DFT results

Task: estimate the r2SCAN result for CeBC (C2/m, monoclinic).
Answer: cell volume (12 atoms) 172.8 Å³

Q: What does r2SCAN give for Zr2BeAs (P21/m)?
A: The cell volume V (8 atoms) is 136.2 Å³.

Q: What does PBEsol give for TiW<sub>2</sub>N<sub>3</sub> (R32, rhombohedral)?
A: The unit cell volume (hexagonal axes, 36 atoms) is 351.4 Å³.

Task: estimate the PET-MAD-S 1.6 (machine-learned potential) result for rock-salt HfC.
Answer: unit cell volume (8 atoms) 100.0 Å³

Task: estimate the r2SCAN result for Ag<sub>2</sub>ZrAl (Fm-3m, cubic).
Answer: unit cell volume (16 atoms) 287.4 Å³ and volume per atom 17.96 Å³

Task: estimate the r2SCAN result for InAl3P4 (P3m1).
Answer: unit-cell volume (8 atoms) 174.2 Å³

Task: estimate the PBEsol result for Ge1 Rb2 S4 Zn1 (I-42m).
Answer: unit cell volume (16 atoms) 390.4 Å³

Q: What does PBEsol give for AlB<sub>3</sub>Sb<sub>4</sub> (P-43m, cubic)?
A: The volume of the conventional unit cell is 165.3 Å³, the number of atoms in the cell is 8 and the volume per atom is 20.67 Å³.